## HfO2 (Pmn21)
HSE06 hybrid DFT results
volume of the unit cell: 66.84 Å³
number of atoms in the cell: 6
volume per atom: 11.14 Å³